formula & space group & method & average electron effective mass [m₀] \\
\hline
trigonal Sn$_2$VF$_6$ & P-3m1 & r²SCAN+U & 0.73 \\